At the r2SCAN level, Cs$_2$SnO$_2$ [P$\bar{1}$, No. 2] shows an average electron effective mass of 0.80 m_0.